Calculated properties

- Ba2EuWO6 in No. 12: PBE+U (remark: another spin order may be lower) magnetic moment 7.0 μB per formula unit
- Na2Fe2OS2 in I4/mmm: WC (remark: other calculations of this phase find no net moment) magnetic moment 7.86 μB per formula unit
- CePtSn in Pnma: DFT (PBE) magnetic moment 0.35 μB per formula unit
- Hf2TaFe4Ge4 in No. 71: DFT (PBEsol) (remark: another spin order may be lower) magnetic moment 3.90 μB per formula unit
- ScMn3Co8Si4 in No. 221: r2SCAN meta-GGA magnetic moment 16.0 μB per formula unit
- SrCoPdO6 in P-31m: optPBE-vdW (remark: doubtful: a missing or small moment may come from starting with too little spin, or none; another spin order may be lower) magnetic moment 1.99 μB per formula unit
- AuBr in P3221: HSE06+D3 magnetic moment 0.00 μB per formula unit
- Li8Fe4O11 in P1: r²SCAN+U magnetic moment 0.00 μB per formula unit
- SnSF2 in No. 11: r²SCAN+rVV10 magnetic moment 0.00 μB per formula unit
- Bi8Al16TeSe31 in No. 1: HSEsol magnetic moment 0.00 μB per formula unit
- RbV2Br7 in No. 141: r²SCAN+U+rVV10 magnetic moment 4.0 μB per formula unit
- Ti3Ta4 in No. 191: r2SCAN meta-GGA magnetic moment 2.12 μB per formula unit
- Hf2Fe3Ni4 in No. 12: optPBE-vdW (remark: another spin order may be lower) magnetic moment 4.06 μB per formula unit
- Mg5CdS6 in No. 12: r2SCAN meta-GGA magnetic moment 0.00 μB per formula unit
- Mn5Co6Cd in Cmmm: BEEF-vdW (remark: another spin order may be lower) magnetic moment 19.32 μB per formula unit
- Ta8MoN15 in No. 12: r2SCAN meta-GGA magnetic moment 0.00 μB per formula unit